First-principles data

## MgZnS2 (space group No. 33), 300 K
r2SCAN results
lattice thermal conductivity (kL): 13 W m⁻¹ K⁻¹
lattice thermal conductivity κl in the absence of isotopic disorder: 13 W m⁻¹ K⁻¹
lattice thermal conductivity at a grain size of 100 nm: 5.5 W m⁻¹ K⁻¹
lattice thermal diffusivity (D_lat): 7.3 mm²/s
volumetric heat capacity at constant volume: 1.75 MJ/(m³ K)
heat-capacity-weighted anharmonic phonon linewidth as a percentage of frequency: 1.0

## TiP2S6 (space group No. 43), 600 K
r2SCAN results
lattice thermal conductivity κL in the a direction: 0.71 W m⁻¹ K⁻¹
lattice thermal conductivity along [010]: 1.5 W m⁻¹ K⁻¹
phonon thermal conductivity parallel to c: 1.7 W m⁻¹ K⁻¹

## CsTmZnSe3 (space group Cmcm), at 600 K
r²SCAN+rVV10 results
lattice thermal conductivity κL in the a direction: 1.3 W m⁻¹ K⁻¹
lattice thermal conductivity along [010]: 0.36 W m⁻¹ K⁻¹
phonon thermal conductivity parallel to c: 0.78 W m⁻¹ K⁻¹

## SrCuScTe2Se (space group Cmcm), at 300 K
r²SCAN+rVV10 results
lattice thermal conductivity κL in the a direction: 3.2 W m⁻¹ K⁻¹
lattice thermal conductivity along [010]: 1.6 W m⁻¹ K⁻¹
phonon thermal conductivity parallel to c: 2.1 W m⁻¹ K⁻¹

## NaNbO3 (space group No. 33), 300 K
r2SCAN results
lattice thermal conductivity (kL): 2.7 W m⁻¹ K⁻¹
lattice thermal conductivity κl in the absence of isotopic disorder: 2.7 W m⁻¹ K⁻¹
lattice thermal conductivity at a grain size of 100 nm: 2.6 W m⁻¹ K⁻¹
lattice thermal diffusivity (D_lat): 0.99 mm²/s
volumetric heat capacity at constant volume: 2.78 MJ/(m³ K)
heat-capacity-weighted anharmonic phonon linewidth as a percentage of frequency: 4.4

## BiBO3 (space group No. 14), 600 K
r2SCAN results
lattice thermal conductivity κL in the a direction: 1.3 W m⁻¹ K⁻¹
lattice thermal conductivity along [010]: 1.3 W m⁻¹ K⁻¹
phonon thermal conductivity parallel to c: 1.4 W m⁻¹ K⁻¹

## Cu3TaTeS3 (space group No. 160), 300 K
r2SCAN results
lattice thermal conductivity κL in the a direction: 4.3 W m⁻¹ K⁻¹
lattice thermal conductivity along [010]: 4.3 W m⁻¹ K⁻¹
phonon thermal conductivity parallel to c: 4.5 W m⁻¹ K⁻¹

## Ca2MnSbO6 (space group P-1), at 600 K
r²SCAN+U results
lattice thermal conductivity (kL): 3.0 W m⁻¹ K⁻¹
lattice thermal conductivity κl in the absence of isotopic disorder: 3.0 W m⁻¹ K⁻¹
lattice thermal conductivity at a grain size of 100 nm: 2.6 W m⁻¹ K⁻¹
lattice thermal diffusivity (D_lat): 0.91 mm²/s
volumetric heat capacity at constant volume: 3.29 MJ/(m³ K)
heat-capacity-weighted anharmonic phonon linewidth as a percentage of frequency: 4.7

## Sr2ScAlS5 (space group No. 36), 300 K
r2SCAN results
lattice thermal conductivity (kL): 2.5 W m⁻¹ K⁻¹
lattice thermal conductivity κl in the absence of isotopic disorder: 2.5 W m⁻¹ K⁻¹
lattice thermal conductivity at a grain size of 100 nm: 1.9 W m⁻¹ K⁻¹
lattice thermal diffusivity (D_lat): 1.5 mm²/s
volumetric heat capacity at constant volume: 1.63 MJ/(m³ K)
heat-capacity-weighted anharmonic phonon linewidth as a percentage of frequency: 1.7

## SrCo3(P2O7)2 (space group No. 14), 600 K
r²SCAN+U results
lattice thermal conductivity (kL): 1.8 W m⁻¹ K⁻¹
lattice thermal conductivity κl in the absence of isotopic disorder: 1.8 W m⁻¹ K⁻¹
lattice thermal conductivity at a grain size of 100 nm: 1.6 W m⁻¹ K⁻¹
lattice thermal diffusivity (D_lat): 0.58 mm²/s
volumetric heat capacity at constant volume: 3.08 MJ/(m³ K)
heat-capacity-weighted anharmonic phonon linewidth as a percentage of frequency: 4.1

## BiGa2S4 (space group No. 126), 300 K
r2SCAN results
lattice thermal conductivity (kL): 4.6 W m⁻¹ K⁻¹
lattice thermal conductivity κl in the absence of isotopic disorder: 4.7 W m⁻¹ K⁻¹
lattice thermal conductivity at a grain size of 100 nm: 2.6 W m⁻¹ K⁻¹
lattice thermal diffusivity (D_lat): 3.0 mm²/s
volumetric heat capacity at constant volume: 1.51 MJ/(m³ K)
heat-capacity-weighted anharmonic phonon linewidth as a percentage of frequency: 1.8

## AgZnIrF6 (space group No. 163), 300 K
r2SCAN results
lattice thermal conductivity κL in the a direction: 1.9 W m⁻¹ K⁻¹
lattice thermal conductivity along [010]: 1.9 W m⁻¹ K⁻¹
phonon thermal conductivity parallel to c: 0.86 W m⁻¹ K⁻¹

## BaNb4O6 (space group No. 123), 600 K
r2SCAN results
remark: metallic, and in good metals electrons carry most of the heat; by r2SCAN, their part is 29 W/(m K) at 300 K; the lattice part leaves out scattering by electrons, so may be too high
lattice thermal conductivity (kL): 5.3 W m⁻¹ K⁻¹
lattice thermal conductivity κl in the absence of isotopic disorder: 5.3 W m⁻¹ K⁻¹
lattice thermal conductivity at a grain size of 100 nm: 4.4 W m⁻¹ K⁻¹
lattice thermal diffusivity (D_lat): 1.8 mm²/s
volumetric heat capacity at constant volume: 2.97 MJ/(m³ K)
heat-capacity-weighted anharmonic phonon linewidth as a percentage of frequency: 2.0

## PbMgO3 (space group No. 161), 600 K
r2SCAN results
lattice thermal conductivity (kL): 4.7 W m⁻¹ K⁻¹
lattice thermal conductivity κl in the absence of isotopic disorder: 4.8 W m⁻¹ K⁻¹
lattice thermal conductivity at a grain size of 100 nm: 3.3 W m⁻¹ K⁻¹
lattice thermal diffusivity (D_lat): 1.5 mm²/s
volumetric heat capacity at constant volume: 3.22 MJ/(m³ K)
heat-capacity-weighted anharmonic phonon linewidth as a percentage of frequency: 3.2

## Er2O2(CN2) (space group No. 164), 600 K
r2SCAN results
lattice thermal conductivity κL in the a direction: 4.6 W m⁻¹ K⁻¹
lattice thermal conductivity along [010]: 4.6 W m⁻¹ K⁻¹
phonon thermal conductivity parallel to c: 3.0 W m⁻¹ K⁻¹

## Ba3Al2S6 (space group No. 15), 600 K
r²SCAN+rVV10 results
lattice thermal conductivity κL in the a direction: 0.76 W m⁻¹ K⁻¹
lattice thermal conductivity along [010]: 0.50 W m⁻¹ K⁻¹
phonon thermal conductivity parallel to c: 0.64 W m⁻¹ K⁻¹

## ScRhF6 (space group No. 148), 300 K
r2SCAN results
lattice thermal conductivity (kL): 8.4 W m⁻¹ K⁻¹
lattice thermal conductivity κl in the absence of isotopic disorder: 8.4 W m⁻¹ K⁻¹
lattice thermal conductivity at a grain size of 100 nm: 6.4 W m⁻¹ K⁻¹
lattice thermal diffusivity (D_lat): 3.3 mm²/s
volumetric heat capacity at constant volume: 2.56 MJ/(m³ K)
heat-capacity-weighted anharmonic phonon linewidth as a percentage of frequency: 2.2

## EuBr2 (space group No. 85), 300 K
r²SCAN+rVV10 results
lattice thermal conductivity (kL): 0.55 W m⁻¹ K⁻¹
lattice thermal conductivity κl in the absence of isotopic disorder: 0.55 W m⁻¹ K⁻¹
lattice thermal conductivity at a grain size of 100 nm: 0.50 W m⁻¹ K⁻¹
lattice thermal diffusivity (D_lat): 0.41 mm²/s
volumetric heat capacity at constant volume: 1.33 MJ/(m³ K)
heat-capacity-weighted anharmonic phonon linewidth as a percentage of frequency: 4.7

## CuAl3Se5 (space group No. 1), 600 K
r2SCAN results
lattice thermal conductivity (kL): 2.6 W m⁻¹ K⁻¹
lattice thermal conductivity κl in the absence of isotopic disorder: 2.6 W m⁻¹ K⁻¹
lattice thermal conductivity at a grain size of 100 nm: 1.5 W m⁻¹ K⁻¹
lattice thermal diffusivity (D_lat): 1.5 mm²/s
volumetric heat capacity at constant volume: 1.72 MJ/(m³ K)
heat-capacity-weighted anharmonic phonon linewidth as a percentage of frequency: 3.9

## SrCaTi2Ge2O10 (space group P21), at 300 K
r2SCAN results
lattice thermal conductivity κL in the a direction: 3.4 W m⁻¹ K⁻¹
lattice thermal conductivity along [010]: 3.3 W m⁻¹ K⁻¹
phonon thermal conductivity parallel to c: 2.9 W m⁻¹ K⁻¹

## LiGa(SeO3)2 (space group No. 122), 600 K
r2SCAN results
lattice thermal conductivity (kL): 1.7 W m⁻¹ K⁻¹
lattice thermal conductivity κl in the absence of isotopic disorder: 1.8 W m⁻¹ K⁻¹
lattice thermal conductivity at a grain size of 100 nm: 1.6 W m⁻¹ K⁻¹
lattice thermal diffusivity (D_lat): 0.64 mm²/s
volumetric heat capacity at constant volume: 2.74 MJ/(m³ K)
heat-capacity-weighted anharmonic phonon linewidth as a percentage of frequency: 5.3

## CsZr2(AsO4)3 (space group No. 167), 300 K
r2SCAN results
lattice thermal conductivity κL in the a direction: 1.3 W m⁻¹ K⁻¹
lattice thermal conductivity along [010]: 1.3 W m⁻¹ K⁻¹

## BaAl(BO3)F2 (space group No. 190), 300 K
r2SCAN results
lattice thermal conductivity κL in the a direction: 3.2 W m⁻¹ K⁻¹
lattice thermal conductivity along [010]: 3.2 W m⁻¹ K⁻¹
phonon thermal conductivity parallel to c: 2.8 W m⁻¹ K⁻¹

## MgGa2TeO6 (space group C2/c), at 300 K
r2SCAN results
lattice thermal conductivity (kL): 7.4 W m⁻¹ K⁻¹
lattice thermal conductivity κl in the absence of isotopic disorder: 7.5 W m⁻¹ K⁻¹
lattice thermal conductivity at a grain size of 100 nm: 4.7 W m⁻¹ K⁻¹
lattice thermal diffusivity (D_lat): 2.8 mm²/s
volumetric heat capacity at constant volume: 2.61 MJ/(m³ K)
heat-capacity-weighted anharmonic phonon linewidth as a percentage of frequency: 1.7

## Pd2ZrO6 (space group No. 162), 600 K
r2SCAN results
lattice thermal conductivity (kL): 11 W m⁻¹ K⁻¹
lattice thermal conductivity κl in the absence of isotopic disorder: 11 W m⁻¹ K⁻¹
lattice thermal conductivity at a grain size of 100 nm: 7.5 W m⁻¹ K⁻¹
lattice thermal diffusivity (D_lat): 3.2 mm²/s
volumetric heat capacity at constant volume: 3.36 MJ/(m³ K)
heat-capacity-weighted anharmonic phonon linewidth as a percentage of frequency: 1.6

## orthorhombic Ba2In2O5, 300 K
r2SCAN results
lattice thermal conductivity (kL): 2.8 W m⁻¹ K⁻¹
lattice thermal conductivity κl in the absence of isotopic disorder: 2.8 W m⁻¹ K⁻¹
lattice thermal conductivity at a grain size of 100 nm: 1.9 W m⁻¹ K⁻¹
lattice thermal diffusivity (D_lat): 1.3 mm²/s
volumetric heat capacity at constant volume: 2.09 MJ/(m³ K)
heat-capacity-weighted anharmonic phonon linewidth as a percentage of frequency: 3.3

## Ba2Lu2O5 (space group No. 46), 600 K
r2SCAN results
lattice thermal conductivity (kL): 1.5 W m⁻¹ K⁻¹
lattice thermal conductivity κl in the absence of isotopic disorder: 1.5 W m⁻¹ K⁻¹
lattice thermal conductivity at a grain size of 100 nm: 1.2 W m⁻¹ K⁻¹
lattice thermal diffusivity (D_lat): 0.66 mm²/s
volumetric heat capacity at constant volume: 2.23 MJ/(m³ K)
heat-capacity-weighted anharmonic phonon linewidth as a percentage of frequency: 7.8

## AgCuF6 (space group No. 148), 600 K
r2SCAN results
lattice thermal conductivity κL in the a direction: 3.8 W m⁻¹ K⁻¹
lattice thermal conductivity along [010]: 3.8 W m⁻¹ K⁻¹
phonon thermal conductivity parallel to c: 5.5 W m⁻¹ K⁻¹

## Li2BaMnV2O8 (space group No. 147), 600 K
r²SCAN+U results
lattice thermal conductivity κL in the a direction: 1.9 W m⁻¹ K⁻¹
lattice thermal conductivity along [010]: 1.9 W m⁻¹ K⁻¹
phonon thermal conductivity parallel to c: 1.6 W m⁻¹ K⁻¹

## AlGeS (space group R-3m), at 300 K
r²SCAN+rVV10 results
lattice thermal conductivity (kL): 24 W m⁻¹ K⁻¹
lattice thermal conductivity κl in the absence of isotopic disorder: 25 W m⁻¹ K⁻¹
lattice thermal conductivity at a grain size of 100 nm: 11 W m⁻¹ K⁻¹
lattice thermal diffusivity (D_lat): 14 mm²/s
volumetric heat capacity at constant volume: 1.64 MJ/(m³ K)
heat-capacity-weighted anharmonic phonon linewidth as a percentage of frequency: 0.60

## Ga2O(PO4) (space group No. 2), 600 K
r2SCAN results
lattice thermal conductivity κL in the a direction: 1.9 W m⁻¹ K⁻¹
lattice thermal conductivity along [010]: 1.4 W m⁻¹ K⁻¹
phonon thermal conductivity parallel to c: 1.9 W m⁻¹ K⁻¹

## Sn2O3 (space group No. 148), 600 K
r²SCAN+rVV10 results
lattice thermal conductivity (kL): 8.7 W m⁻¹ K⁻¹
lattice thermal conductivity κl in the absence of isotopic disorder: 8.7 W m⁻¹ K⁻¹
lattice thermal conductivity at a grain size of 100 nm: 4.6 W m⁻¹ K⁻¹
lattice thermal diffusivity (D_lat): 3.7 mm²/s
volumetric heat capacity at constant volume: 2.31 MJ/(m³ K)
heat-capacity-weighted anharmonic phonon linewidth as a percentage of frequency: 2.6